Simulation summary

MACE-MPA-0 (machine-learned potential) gives UNiPt4 (space group F-43m) a volume of the conventional unit cell (24 atoms) of 416.0 Å³ and a volume per atom of 17.33 Å³. PET-OMat-S (machine-learned potential) predicts that OsTeSe (space group Pmn21) has a cell volume V (Z = 2) of 128.1 Å³ and a volume per atom of 21.34 Å³. MACE-MPA-0 (machine-learned potential) gives TiHfNb4Ta4C10 (space group P2/m) a unit-cell volume of 226.1 Å³, a number of formula units Z of 1 and a volume per atom of 11.31 Å³. r2SCAN predicts that MoSc3N4 (space group C2/m) has a volume of the conventional unit cell of 175.2 Å³, a number of atoms in the cell of 16 and a volume per atom of 10.95 Å³. PBE gives Hf6Pu3C5 (space group R-3m) a conventional cell volume (hexagonal axes) of 668.2 Å³ and a number of formula units Z of 3. r2SCAN gives Sn2Cr (space group I4/mmm) a volume of the conventional unit cell of 111.2 Å³, a number of atoms in the cell of 6 and a volume per atom of 18.54 Å³. r2SCAN gives BeB2C2 (space group Pmmn) a conventional cell volume (Z = 4) of 155.6 Å³. r2SCAN gives InPdNa (space group P4/nmm) a conventional cell volume (6 atoms) of 139.3 Å³. r2SCAN+rVV10 predicts that La2Zn3P4 (space group P63/mmc) has a cell volume V (18 atoms) of 403.7 Å³ and a volume per atom of 22.43 Å³. GFN1-xTB (tight binding) gives Al2Ga5InP8 (space group Cm) a unit cell volume of 720.1 Å³, a number of atoms in the cell of 32 and a volume per atom of 22.50 Å³. PBEsol gives Mg2GeO4 (space group P-3m1) a unit-cell volume (14 atoms) of 154.1 Å³ and a volume per atom of 11.01 Å³. rev-vdW-DF2 gives ordered MoSe1.25S0.75 (space group Cm) a unit cell volume (24 atoms) of 469.4 Å³. r2SCAN gives matlockite-type DyOCl a conventional cell volume of 100.4 Å³ and a number of atoms in the cell of 6. SOGGA predicts that Sc6C (space group P-31m) has a cell volume (Z = 1) of 149.5 Å³. GFN1-xTB (tight binding) gives ordered Si0.5Ge0.5 (space group R-3m) a unit-cell volume (hexagonal axes, 12 atoms) of 276.5 Å³ and a volume per atom of 23.04 Å³. r2SCAN gives Hf3CoRh2 (space group P4/mmm) a cell volume V (Z = 1) of 101.0 Å³ and a volume per atom of 16.83 Å³.